Calculated properties

formula  symmetry  system  method  result  measured
Rb2NaIrF6  Fm-3m  -  ωB97X  computed band gap 10.17 eV  -
L21 Co2FeSi  -  uniaxially strained by -1.2% along [001]  DFT-r2SCAN  lowest optical phonon frequency at Γ (imaginary shown as negative) 266.1 1/cm  -
Ba2HgZnO2Se2  P3m1, no. 156  -  DFT-r2SCAN  energy spacing of the two uppermost valence bands 0.00 eV  -
Hf3Fe8Al  R3m  -  DFT-r2SCAN  average Bader charge of Hf 1.35 e; average Bader charge of Fe -0.60 e; average Bader charge of Al 0.72 e  -
SrP(10-10) on LiC(101)  -  -  r²SCAN+rVV10 with HSE06 band edges  VBO (SrP − LiC) 3.49 eV; CBO (SrP − LiC) -0.02 eV  -
Sr3PN  Pm-3m  holes  HSE06 + spin-orbit coupling  Seebeck coefficient (1e+18 cm⁻³ doping, 300 K) 483 uV/K; Seebeck coefficient (1e+19 cm⁻³ doping, 300 K) 289 uV/K; Seebeck coefficient (1e+20 cm⁻³ doping, 300 K) 120 uV/K; Seebeck coefficient (1e+21 cm⁻³ doping, 300 K) 36 uV/K  -
CO2  Pa-3  at 1.5 GPa  G0W0+BSE  Eb^exc of the direct-exciton ground state 4.383 eV; index of refraction n at a wavelength of 589 nm accounting for electron-hole attraction 1.470  CO2 (solid, Pa-3) at ambient pressure: refractive index = 1.41 (at 589 nm)
beta-InSe  -  Br(Se) center, in the growth regime where the defect forms most readily  r²SCAN+rVV10 with HSE06 band edges  defect formation energy ΔHD,q (q = +1, EF = EV) -0.01 eV; defect formation energy ΔHD,q (q = 0, EF = EV) 1.17 eV; defect formation energy ΔHD,q (q = -1, EF = EV) 2.47 eV  -